Crystal & Space group & Method & Result \\
\hline
Fe4CoAl5 & P4/mmm & GGA-PBEsol & conventional cell volume (10 atoms) 114.6 Å³ \\
orthorhombic La4SiSbS2 & Imma & GGA-PBEsol & conventional cell volume (32 atoms) 889.6 Å³ \\
tetragonal Zr$_{2}$NbSr$_{3}$O$_{9}$ & P4/mmm & GGA-PBEsol & conventional cell volume 205.5 Å³; number of formula units Z 1; volume per atom 13.70 Å³ \\
cubic Ti$_{8}$CN$_{7}$ & Fm-3m & r²SCAN & conventional cell volume 611.2 Å³; number of formula units Z 4 \\
trigonal InAg$_{6}$Sr$_{2}$ & P-3m1 & r²SCAN & conventional cell volume 208.5 Å³; number of formula units Z 1 \\
cubic Zn$_{2}$MgBa & Fm-3m & r²SCAN & conventional cell volume 411.1 Å³; number of formula units Z 4; volume per atom 25.69 Å³ \\
monoclinic platinum dibismuthide & C2/m & TM & conventional cell volume 302.1 Å³; number of atoms in the cell 12 \\
orthorhombic Zn$_{2}$CuNb & Cmmm & GGA-PBEsol & conventional cell volume 111.2 Å³; number of formula units Z 2; volume per atom 13.90 Å³ \\
α-cadmium sulphate & - & r2SCAN+rVV10 & conventional cell volume (Z = 2) 143.8 Å³; volume per atom 11.98 Å³ \\
orthorhombic LuRb$_{3}$Ge$_{3}$O$_{9}$ & C222$_{1}$ & r²SCAN & conventional cell volume 1197 Å³; number of atoms in the cell 64 \\
LiNiPO4 & Pnma & PBE+U & conventional cell volume 287.6 Å³; number of formula units Z 4; volume per atom 10.27 Å³ \\
SnSi3 & R3m & GGA-PBE & conventional cell volume (hexagonal axes) 289.6 Å³; number of formula units Z 3 \\